First-principles data

MgPdCu (Cm) by DFT (r2SCAN) -> spectral extent of optical hyperbolicity 0.00 eV, ⟨ε_2^inter⟩ (800–2500 nm) 30
NbVB₃ (Cmcm) by DFT (r2SCAN) -> spectral extent of optical hyperbolicity 0.00 eV, ⟨ε_2^inter⟩ (800–2500 nm) 48